Computed values

Task: estimate the r2SCAN+rVV10 result for the (001) surface plane of cotunnite (PbCl$_{2}$) [Pnma, No. 62] (Cl-terminated, with Pb beneath).
Answer: out-of-plane displacement of outer chlorine atoms (positive away from the slab centre) 0.04 Å

Task: estimate the r²SCAN result for the (110) surface plane of orthorhombic OsB$_{2}$ [Pmmn, No. 59] (B-terminated, with Os beneath).
Answer: out-of-plane displacement of outer boron atoms (positive away from the slab centre) -0.07 Å

Task: estimate the r²SCAN result for the (0001) surface plane of Ru$_{2}$B$_{3}$ [P6$_{3}$/mmc, No. 194] (terminated by half a plane of B, with Ru, B and B beneath).
Answer: out-of-plane displacement of outer boron atoms (positive away from the slab centre) -0.27 Å

Q: What does r²SCAN give for the (010) surface plane of SnInAgSc [Pmmm, No. 47] (terminated by half a plane of AgSn, with ScIn beneath)?
A: The out-of-plane displacement of outer silver atoms (positive away from the slab centre) is -0.27 Å and the out-of-plane displacement of outer tin atoms (positive away from the slab centre) is -0.04 Å.

Q: What does r2SCAN+U+rVV10 give for the (0001) surface plane of 1T-VCl$_{2}$ (Cl-terminated, with V beneath)?
A: The out-of-plane displacement of outer chlorine atoms (positive away from the slab centre) is 0.01 Å.

Task: estimate the r2SCAN+rVV10 result for the (102) surface plane of příbramite (CuSbSe$_{2}$) (Se-terminated, with 2 Cu beneath).
Answer: out-of-plane displacement of outer selenium atoms (positive away from the slab centre) 0.10 Å

Q: What does r²SCAN give for the (11$\bar{1}$) surface plane of M'-TaYO$_{4}$ [P2/c, No. 13] (O-terminated, with 2 O beneath)?
A: The out-of-plane displacement of outer oxygen atoms (positive away from the slab centre) is 0.09 Å.

Q: What does r²SCAN give for the (021) surface plane of PdYSi [Pmmn, No. 59] (Y$_{4}$Pd$_{2}$Si$_{2}$-terminated, with Pd beneath)?
A: The out-of-plane displacement of outer silicon atoms (positive away from the slab centre) is -0.13 Å.

Q: What does r²SCAN give for the (101) surface plane of Ag$_{2}$Y [I4/mmm, No. 139] (Ag-terminated, with Y beneath)?
A: The out-of-plane displacement of outer silver atoms (positive away from the slab centre) is -0.21 Å.

Q: What does r²SCAN give for the (010) surface plane of IrCrSc$_{2}$O$_{8}$ [Cmmm, No. 65] (terminated by 2 O, with Sc$_{2}$CrIrO$_{4}$ beneath)?
A: The out-of-plane displacement of outer oxygen atoms (positive away from the slab centre) is 0.10 Å.

Task: estimate the r²SCAN result for the (110) surface plane of LaB$_{6}$ [Pm$\bar{3}$m, No. 221] (terminated by half a plane of LaB$_{2}$, with 2 B beneath).
Answer: out-of-plane displacement of outer lanthanum atoms (positive away from the slab centre) -0.25 Å and out-of-plane displacement of outer boron atoms (positive away from the slab centre) -0.07 Å

Q: What does r²SCAN give for the (101) surface of YbFe2Ge2 [I4/mmm] (ending in half a plane of Yb over Fe)?
A: The out-of-plane displacement of outer ytterbium atoms (positive away from the slab centre) is -0.25 Å.

Q: What does r²SCAN give for the (0001) surface plane of TaTiBiO$_{6}$ [P$\bar{3}$1c, No. 163] (terminated by half a plane of Bi, with 3 O beneath)?
A: The out-of-plane displacement of outer bismuth atoms (positive away from the slab centre) is -0.39 Å.

Task: estimate the r²SCAN result for the (010) surface plane of OsYSr$_{2}$O$_{6}$ [P2$_{1}$/c, No. 14] (O-terminated, with O and Sr beneath).
Answer: out-of-plane displacement of outer oxygen atoms (positive away from the slab centre) -0.35 Å

Task: estimate the r²SCAN result for the (110) surface plane of MnTe$_{2}$ [Pnnm, No. 58] (Te-terminated, with Te and 2 Mn beneath).
Answer: out-of-plane displacement of outer tellurium atoms (positive away from the slab centre) -0.22 Å

Task: estimate the r²SCAN result for the (110) surface plane of Bi$_{2}$TeO$_{6}$ [Cmce, No. 64] (O-terminated, with Bi beneath).
Answer: out-of-plane displacement of outer oxygen atoms (positive away from the slab centre) 0.40 Å